At the DFT-HSE06 level, LaAmO4 (R-3m) shows a calculated gap of one spin of 5.63 eV.
At the DFT-HSE06 level, Ir₃PdBa₂O₁₂ (R3̄m, No. 166) shows a calculated gap of one spin of 0.49 eV.